Computed values

r²SCAN+U run on K2TiF5 [Pnma], (001) surface, ending in K over 2 F, K and 2 F, from the bulk band edges finished: surface ionization energy = 2.95 eV